DFT results

compound	symmetry	system	theory	remark	result
Hf-Zr-Fe-Cu compound HfZrFeCu	F-43m	-	r²SCAN	-	mean-field critical temperature 569 K; TCW 569 K; bandwidth of the spin-wave dispersion 264 meV
Ti-Ta-Al compound Ti3TaAl2	P-3m1	(0001) face, Al termination above Ti	r²SCAN	-	workfunction 3.93 eV
Th2Zn17-type Y2Fe17	-	-	r²SCAN	-	slope of ln(magnetic moment) vs. ln(volume) 0.54; bulk modulus B 140 GPa
Cr-Pd-Au compound CrPd3Au2	Cmmm	-	r²SCAN	-	net spin moment 0.00 μB/atom
Y2ScZr	Amm2	-	r²SCAN	-	ρλ product along the least favorable axis 58.6 ×10⁻¹⁶ Ω m²
Pt(100)/CuInO2(11-20) interface	-	-	r2SCAN+rVV10 with HSE06 band edges	this method failed a lab check: a barrier's change between two metals on one substrate	Schottky barrier height for electrons 0.733 eV; Schottky barrier height for holes 0.954 eV
K2Nd3Te2Se2S	R3m	-	r2SCAN+rVV10, from the optical spectrum	-	plasma frequency of the conduction electrons 2.22 eV
LiGeSbO5	C2/c	121Sb Mössbauer parameters	r²SCAN	-	Sb IS vs. InSb 8.80 mm/s; signed quadrupole coupling constant (QCC) of Sb -1.56 mm/s; EFG Vzz (Sb) 3.55 ×10²¹ V/m²; Sb-site field-gradient asymmetry parameter 0.95
Cu2MnGeS4	Pmn21	-	r2SCAN and PBEsol+U	-	maximum e33 over all directions 0.23 C/m²; maximum d33 over all directions 2.7 pC/N; largest piezoelectric shear constant d 3.8 pC/N; magnitude of dh 0.4 pC/N; highest longitudinal piezoelectric coefficient g 26.9 mV m/N; maximum thickness-mode electromechanical coupling coefficient k_t² 0.4 %
MgZn2SSe2	I-4m2	-	r²SCAN	-	CBM effective mass 0.18 m_e
Sc4ZrN5 (scandium zirconium nitride)	I4/m	-0.5% isotropic strain within the (100) plane	r²SCAN	-	DOS within ~0.2 eV of EF 0.141 states/eV per atom; E_strained − E_unstrained 0.929 meV per atom; mean in-plane normal stress in the tension-positive convention -2.613 GPa
BaAu3Sb (barium gold antimonide)	Cmcm	-	r2SCAN+rVV10	-	DOS(EF) 0.29 per eV per atom
K2PdSe2 (potassium palladium selenide)	Immm	-	r2SCAN+rVV10 and r2SCAN	-	position of the strongest infrared absorption band 229 1/cm; integrated IR intensity (strongest peak) 196 km/mol; IR intensity summed over all modes 487 km/mol; largest ωLO among the polar modes 248 1/cm
HoErO2(CN2)	P3m1	-	r²SCAN	-	mn* parallel to the (001) plane 0.59 m_e; electron effective mass along c 1.2 m_e
YC	F-43m	-	optB88-vdW	-	V/N 20.2 Å³ per atom
Sc4Ir7Si6 (scandium iridium silicide)	Im-3m	-	r²SCAN	-	rms vibrational amplitude of scandium along a single axis at T = 0 K 0.048 angstrom; rms vibrational amplitude of iridium along a single axis at T = 0 K 0.027 angstrom; rms vibrational amplitude of silicon along a single axis at T = 0 K 0.045 angstrom